Simulation summary

At the rev-vdW-DF2 level, Sb2PoSe2 in R-3m shows a ΔEf of -0.13 eV/atom.
At the DFT-r2SCAN level, BeMoN2 in P6_3mc shows a ΔEf of -0.91 eV/atom.
At the DFT-PBE level, Mg3Au in P6_3/mmc shows a ΔEf of -0.40 eV/atom.
According to revPBE, ScAuGa in P63mc has a ΔEf of -0.73 eV/atom.